rhombohedral lanthanum yttrium gallium oxide La7Y24GaO48 (R-3, #148) by HSE -> total spin moment 0.00 μB/formula unit
monoclinic molybdenum chromium aluminum germanide MoCrAl2Ge2 (C2, #5) by r²SCAN -> total spin moment 2.00 μB/formula unit
orthorhombic TiTeF8 (Pnma, #62) by r²SCAN+rVV10 -> total spin moment 0.00 μB/formula unit
Mg2FeGaO5 (Ima2) by PBE+U -> total spin moment 0.00 μB/formula unit
TbIn(PO4)2 (I-4m2) by r²SCAN (remark: 4f moments left out) -> total spin moment 0.00 μB/formula unit
AgIn3As2Se2 (P-4m2) by HSEsol -> total spin moment 0.00 μB/formula unit
cubic rubidium chromium fluoride Rb2CrF6 (Fm-3m, #225) by revPBE -> total spin moment 2.00 μB/formula unit
orthorhombic RhZn2 intermetallic (Cmcm, #63) by GGA-PBE -> total spin moment 0.00 μB/formula unit
cubic Y6Ni23 intermetallic (Fm-3m, #225) by r²SCAN -> total spin moment 6.58 μB/formula unit
cubic VPd7 intermetallic (Fm-3m, #225) by vdW-DF-cx (remark: another spin order may be lower) -> total spin moment 1.42 μB/formula unit
orthorhombic scandium rhenium silicide Sc3ReSi3 (Pnma, #62) by r²SCAN (remark: the magnetic order is undecided) -> total spin moment 0.27 μB/formula unit
rhombohedral yttrium copper selenide YCu3Se3 (R-3, #148) by r²SCAN -> total spin moment 0.00 μB/formula unit
orthorhombic barium strontium cadmium telluride BaSrCdTe3 (Pnma, #62) by r²SCAN+rVV10 -> total spin moment 0.00 μB/formula unit
trigonal lithium beryllium vanadium fluoride Li3Be2V2F13 (P312, #149) by r²SCAN (remark: the magnetic order is undecided) -> total spin moment 4.0 μB/formula unit
orthorhombic Rb2K2ZrPo4 (Pmmn, #59) by r²SCAN -> total spin moment 0.00 μB/formula unit
monoclinic Fe3Pt8Al intermetallic (P2/m, #10) by r²SCAN -> total spin moment 0.00 μB/formula unit
orthorhombic zirconium gallium nitride Zr4GaN2 (Cmcm, #63) by r²SCAN -> total spin moment 0.00 μB/formula unit
orthorhombic CoIn2Sn intermetallic (Cmcm, #63) by r²SCAN -> total spin moment 0.58 μB/formula unit
rhombohedral thallium lead fluoride TlPbF3 (R3m, #160) by r²SCAN+rVV10 -> total spin moment 0.00 μB/formula unit
monoclinic lanthanum magnesium nickel oxide La2MgNiO6 (C2/m, #12) by r²SCAN+U -> total spin moment 0.00 μB/formula unit
La4MnOS6 (P63mc) by GGA-PBE (remark: not the ground state) -> total spin moment 5.00 μB/formula unit
RbNaPtAs2 (Cmcm) by r²SCAN -> total spin moment 0.00 μB/formula unit
tetragonal Co5Sn7 intermetallic (I4mm, #107) by r²SCAN -> total spin moment 0.00 μB/formula unit
cubic BaCu8Te6S (Pm-3, #200) by r²SCAN -> total spin moment 0.00 μB/formula unit